Formula & Space group & System & Theory & Result \\
\hline
Pt2YB2C & I4/mmm & - & PBEsol & average volume per atom 13 A^3/atom \\
Zn4Ca2Sr & Immm & - & r2SCAN & mean atoms-in-molecules (AIM) basin volume for Sr 20.3 Å³; mean atoms-in-molecules (AIM) basin volume for Ca 17.2 Å³; mean atoms-in-molecules (AIM) basin volume for Zn 31.4 Å³ \\
Ir2MoTa & P4/mmm & neutral Ir vacancy defect, 32-atom cell, from the pure elements & PBEsol & E_form 3.8 eV \\
Au2Ag2Ca5 & Cmce & - & r2SCAN & calcium 3d density of states at the Fermi energy per eV per calcium atom 0.46; silver 4d density of states at the Fermi energy per eV per silver atom 0.019; gold 5d density of states at the Fermi energy per eV per gold atom 0.037 \\